Computed values

According to r2SCAN+rVV10, a (0 0 1)-oriented surface of BiAsS3 [Pnma, #62] (S-terminated, with Bi beneath) has a calculated surface band gap of 1.01 eV.